Simulation summary

monoclinic Cu3TaTeSe2S (space group Cm), calculated at 300 K; r²SCAN; phonon thermal conductivity in the a direction inside one 100 nm grain 2.3 W/(m·K); b-axis lattice thermal conductivity of a single 100 nm grain 2.4 W/(m·K); lattice thermal conductivity κL of an individual 100 nm crystallite along the c axis 2.4 W/(m·K)
alpha-BeH2 (space group Ibam), at 300 K; r²SCAN; phonon thermal conductivity in the a direction inside one 100 nm grain 7.9 W/(m·K); b-axis lattice thermal conductivity of a single 100 nm grain 10 W/(m·K); lattice thermal conductivity κL of an individual 100 nm crystallite along the c axis 14 W/(m·K)